Computed values

Crystal	Space group	Functional	Result
Hf3Si3N8	R-3m	PET-OMat-S+D3(BJ) (machine-learned potential)	unit cell volume (hexagonal axes) 450.2 Å³; number of atoms in the cell 42
Zr2Se	P6_3/mmc	DFT-r2SCAN	unit cell volume 131.6 Å³; number of atoms in the cell 6
Cd3HgS3Se	P3m1	Stillinger-Weber (force field)	unit cell volume (8 atoms) 204.7 Å³; volume per atom 25.59 Å³
RaCaScSbO6	F-43m	revTPSS	unit cell volume (Z = 4) 550.2 Å³
RaYCuFeO5	P4mm	r²SCAN+U	unit cell volume (9 atoms) 119.8 Å³
Zr24OsW7N48	Cm	DFT-r2SCAN	unit cell volume 1997 Å³; number of formula units Z 2
CaPbCdO2Cl2	Cm	MS-B86bl	unit cell volume (14 atoms) 309.5 Å³; volume per atom 22.11 Å³
Na2TlSbO4	I-42m	MS1	unit cell volume 275.8 Å³; number of atoms in the cell 16
Ni	Fm-3m	DFT (LDA)	unit cell volume (4 atoms) 40.27 Å³; volume per atom 10.07 Å³
Sn2TiS2Se4	P-3m1	optPBE-vdW	unit cell volume (Z = 1) 227.6 Å³
MgCd3S3Se	Pm	DFT-PBE	unit cell volume 210.1 Å³; number of formula units Z 1; volume per atom 26.26 Å³
Mg3ZnS2Se2	R3m	DFT-r2SCAN	unit cell volume (hexagonal axes) 566.2 Å³; number of formula units Z 3
SrInN	P4/nmm	MACE-MPA-0 (machine-learned potential)	unit cell volume 127.8 Å³; number of formula units Z 2
CsPbBrF2	Cmcm	DFT-r2SCAN	unit cell volume (Z = 4) 551.0 Å³; volume per atom 27.55 Å³
Hf2Ru	P4/mmm	GAM	unit cell volume 113.5 Å³; number of formula units Z 2
PdAu3	I4/mmm	N12	unit cell volume 133.1 Å³; number of atoms in the cell 8